Computed values

With SevenNet-l3i5 (machine-learned potential), we obtain for TiMoN2 in Pmm2 a unit cell volume (4 atoms) of 40.84 Å³.
With PBEsol, we obtain for orthorhombic cobalt monophosphide a unit cell volume (8 atoms) of 89.19 Å³.
Calculations on ZrMoN2 in R-3m with PBE yield a unit cell volume (hexagonal axes, Z = 3) of 132.8 Å³.
Calculations on InAl2P3 in P3m1 with PW91 yield a unit cell volume of 137.8 Å³ and a number of formula units Z of 1.
Calculations on Ba3Ru8Sc10 in Cmcm with r²SCAN yield a unit cell volume (Z = 4) of 2124 Å³ and a volume per atom of 25.29 Å³.
With r2SCAN+rVV10, we obtain for Fr3BAs2 in C2/c a unit cell volume of 966.5 Å³ and a number of formula units Z of 4.
With PBEsol, we obtain for LuNiSiN in P4/nmm a unit cell volume (8 atoms) of 102.3 Å³ and a volume per atom of 12.79 Å³.
With PBEsol, we obtain for C6CrMoSi4 in P3m1 a unit cell volume (Z = 1) of 129.9 Å³.
With PET-OMAD-S (machine-learned potential), we obtain for AlIn3N2P2 in Cm a unit cell volume of 300.7 Å³ and a number of formula units Z of 2.
With r²SCAN, we obtain for CdO6Si2Sr in C2/c a unit cell volume of 509.2 Å³ and a number of formula units Z of 4.
With r²SCAN, we obtain for ordered K0.5Li0.5SbS2 in Cmcm a unit cell volume (32 atoms) of 753.9 Å³.
With PBEsol, we obtain for Al2InSb3 in I-4m2 a unit cell volume of 371.9 Å³, a number of atoms in the cell of 12 and a volume per atom of 30.99 Å³.
With r2SCAN+rVV10, we obtain for Br4O2PuRb2 in C2/m a unit cell volume of 538.7 Å³, a number of formula units Z of 2 and a volume per atom of 29.93 Å³.
Calculations on BaN4Na2Si2 in C2 with HSE06 yield a unit cell volume of 276.8 Å³ and a number of atoms in the cell of 18.
Calculations on WTiCrC3 in P3m1 with PET-OMat-S (machine-learned potential) yield a unit cell volume of 58.68 Å³, a number of atoms in the cell of 6 and a volume per atom of 9.779 Å³.
With PBEsol, we obtain for GeP4SnZn2 in I-4 a unit cell volume of 335.6 Å³, a number of formula units Z of 2 and a volume per atom of 20.97 Å³.
Calculations on AgNbF6 in R-3 with r2SCAN+rVV10 yield a unit cell volume (hexagonal axes, Z = 3) of 361.0 Å³.
With MACE-MPA-0 (machine-learned potential), we obtain for MoHfP2 in P-3m1 a unit cell volume (4 atoms) of 62.63 Å³.
Calculations on CaGeHZn in P4/nmm with BEEF-vdW (remark: doubtful: it relaxed to a cell whose proportions differ from the given one's by over 8%) yield a unit cell volume (Z = 2) of 141.2 Å³.
With PBE, we obtain for AlAsGaSb in R3m a unit cell volume (hexagonal axes) of 651.6 Å³ and a number of formula units Z of 6.
With r²SCAN, we obtain for PdSr3 in Pnma a unit cell volume (Z = 4) of 630.9 Å³.
Calculations on GeSiO4 in I-4 with PW91 yield a unit cell volume of 190.9 Å³ and a number of formula units Z of 2.
With PBE, we obtain for cubic hafnium oxide a unit cell volume of 132.3 Å³, a number of atoms in the cell of 12 and a volume per atom of 11.03 Å³.
With r2SCAN+rVV10, we obtain for Cs2CuGaAs2 in Ibam a unit cell volume (Z = 4) of 711.4 Å³.
With PBE+U, we obtain for AgLuNi6O8 in R-3 a unit cell volume (hexagonal axes) of 544.8 Å³ and a number of formula units Z of 3.
Calculations on BrHPbSe in C2/m with r2SCAN+rVV10 yield a unit cell volume of 406.3 Å³ and a number of formula units Z of 4.
Calculations on Ag2AlLi in Fm-3m with LAK yield a unit cell volume (16 atoms) of 266.2 Å³.
Calculations on HfSe6Zr2 in P-31m with HSE06+D3 yield a unit cell volume of 231.8 Å³, a number of formula units Z of 1 and a volume per atom of 25.76 Å³.
Calculations on Ba6P2I3Cl in C2/m with r2SCAN+rVV10 yield a unit cell volume of 916.6 Å³ and a number of formula units Z of 2.
Calculations on Pb(OH)Cl in C2/m with r2SCAN+rVV10 yield a unit cell volume of 276.2 Å³ and a number of atoms in the cell of 16.
With r2SCAN+rVV10, we obtain for As16Bi31MoS31Se in Pm a unit cell volume of 2052 Å³ and a number of formula units Z of 1.
With PBE, we obtain for C2MoSiW2 in Amm2 a unit cell volume (Z = 2) of 147.3 Å³.